DFT results

Task: estimate the r²SCAN+D4 result for ordered Ta0.5Nb0.5WS4 (space group Pmm2, orthorhombic).
Answer: bulk elastic modulus 54 GPa

Task: estimate the DFT-r2SCAN result for Hf3Zr3ZnBi2 (space group P-62m).
Answer: bulk elastic modulus 112 GPa

Q: What does DFT-r2SCAN give for TaNb2Mo (space group P4/mmm, tetragonal)?
A: The bulk elastic modulus is 204 GPa.

Task: estimate the PET-OMAD-S (machine-learned potential) result for Sc4IrPt2Zn (space group R-3m).
Answer: bulk elastic modulus 128 GPa